Q: What does r2SCAN+rVV10 give for Bi$_{25}$MnPbS$_{3}$Se$_{11}$Te$_{7}$Th [P1] (remark: the magnetic order is undecided)?
A: The total magnetic moment per formula unit is 4.92 μB.

Q: What does r2SCAN meta-GGA give for Cu$_{2}$Si [P$\bar{6}$2m]?
A: The total magnetic moment per formula unit is 0.00 μB.

Q: What does r2SCAN+U give for MnP3O9 [P-1]?
A: The total magnetic moment per formula unit is 0.00 μB.

Q: What does r2SCAN meta-GGA give for RhPdSi2 [P21/m]?
A: The total magnetic moment per formula unit is 0.00 μB.